First-principles data

According to r²SCAN+rVV10, hexagonal K$_2$HfTe$_2$Cl (P6$_3$/mmc) has an atomic volume of 30.2 A^3/atom.